| Formula | Space group | Method | Result |
|---|---|---|---|
| Ni₃GeSe₂ | P6₃/mmc | PBEsol+DMFT | electronic specific-heat coefficient γ 16.014 mJ/(mol K²) |
| La₂Mg₂Ag₉In | C222 | r2SCAN | energy above the hull (EAH) 5 meV per atom; cohesive energy 3.09 eV/atom; N(EF) 0.49 per eV per atom; bare electronic specific heat coefficient γ 16.1 mJ/(mol K²); ρ 8.10 g cm⁻³ |
| TaNiP | Pnma | r²SCAN+DMFT at 600 K with a fixed double counting | magnetic-ion share of the DMFT DOS at the gap edge where that share is smaller (0 if gapless or if a wide band sets the gap) 0.00 %; electronic heat capacity coefficient by DMFT 0.654 mJ/(mol K²) |
| Hf₂Cu₂Zn | P4/mbm | r2SCAN | energy above the hull (EAH) 43 meV per atom; cohesive energy 4.58 eV/atom; N(EF) 0.58 per eV per atom; bare electronic specific heat coefficient γ 6.80 mJ/(mol K²); ρ 11.14 g cm⁻³; DFT+SOC formation energy -0.182 eV/atom |
| YNi₂Ge | P6₃/mmc | r2SCAN | energy above the hull (EAH) 54 meV per atom; cohesive energy 4.93 eV/atom; N(EF) 0.58 per eV per atom; bare electronic specific heat coefficient γ 5.52 mJ/(mol K²); ρ 7.15 g cm⁻³ |
| Co₄Ni | C2/m | PBEsol+DMFT | electronic specific-heat coefficient γ 65.10 mJ/(mol K²) |
| PdAu2Ga4 | C2/m | r2SCAN | energy above the hull (EAH) 64 meV per atom; cohesive energy 3.47 eV/atom; N(EF) 0.26 per eV per atom; bare electronic specific heat coefficient γ 4.34 mJ/(mol K²); ρ 10.45 g cm⁻³; DFT+SOC formation energy -0.293 eV/atom |
| TbBi₂O₄Br | P4/mmm | r2SCAN | constant-volume heat capacity at 50 K 52.8 J/(mol K); constant-volume heat capacity at 100 K 96.8 J/(mol K); constant-volume heat capacity at 200 K 148.0 J/(mol K); constant-volume heat capacity at 298 K 171.2 J/(mol K); constant-volume heat capacity at 600 K 191.2 J/(mol K); constant-volume heat capacity at 1000 K 196.8 J/(mol K) |
| MnNi5P | P4/mmm | r2SCAN | energy above the hull (EAH) 18 meV per atom; cohesive energy 4.61 eV/atom; N(EF) 0.48 per eV per atom; bare electronic specific heat coefficient γ 7.84 mJ/(mol K²); ρ 7.93 g cm⁻³ |
| Cd₂OS | Cm | r2SCAN | vibrational contribution to the entropy at 50 K 23.6 J/(mol K); vibrational contribution to the entropy at 100 K 53.2 J/(mol K); vibrational contribution to the entropy at 200 K 99.6 J/(mol K); vibrational contribution to the entropy at 298 K 133.6 J/(mol K); vibrational contribution to the entropy at 600 K 199.2 J/(mol K); vibrational contribution to the entropy at 1000 K 249.2 J/(mol K) |
| BaAl2SiS6 | P1 | r2SCAN | vibrational contribution to the entropy at 50 K 33 J/(mol K); vibrational contribution to the entropy at 100 K 91 J/(mol K); vibrational contribution to the entropy at 200 K 193 J/(mol K); vibrational contribution to the entropy at 298 K 271 J/(mol K); vibrational contribution to the entropy at 600 K 430 J/(mol K); vibrational contribution to the entropy at 1000 K 554 J/(mol K) |
| Ti₄Cu₂Ga₅ | P2/m | r2SCAN | energy above the hull (EAH) 54 meV per atom; cohesive energy 4.09 eV/atom; N(EF) 0.60 per eV per atom; bare electronic specific heat coefficient γ 15.5 mJ/(mol K²); ρ 6.70 g cm⁻³ |